Computed values

Calculations on Si0.7Hf0.3O1.22N0.52 on a Si substrate with r2SCAN (remark: a learned potential made the glass; this method failed its lab check) yield a gate insulator density ρ_ins of 4.451 g/cm³ and an ε_inf (insulator) of 3.171.
Calculations on InYO3 on a GaN substrate with r2SCAN (remark: a learned potential made the glass) yield a gate insulator density ρ_ins of 5.754 g/cm³ and an ε_inf (insulator) of 3.985.
Calculations on Hf2La2O7 on a GaN substrate with r2SCAN (remark: a learned potential made the glass) yield a gate insulator density ρ_ins of 7.391 g/cm³ and an ε_inf (insulator) of 4.081.
Calculations on Al0.9Si0.1O1.55 on a 4H-SiC substrate with r2SCAN (remark: a learned potential made the glass) yield a gate insulator density ρ_ins of 2.67 g/cm³ and an ε_inf (insulator) of 2.49.
Calculations on Ta0.8Zr0.2O2.4 on a 4H-SiC substrate with r2SCAN (remark: a learned potential made the glass) yield a gate insulator density ρ_ins of 6.543 g/cm³ and an ε_inf (insulator) of 3.998.